First-principles data

| crystal | space group | method | largest shear thickness coupling k2 [%] | largest clamped film e31f [C/m²] | largest harvesting figure [GPa] |
|---|---|---|---|---|---|
| Sc2(SeO3)3·3H2O | R3c | r2SCAN | 6.1 | 0.32 | 1.5 |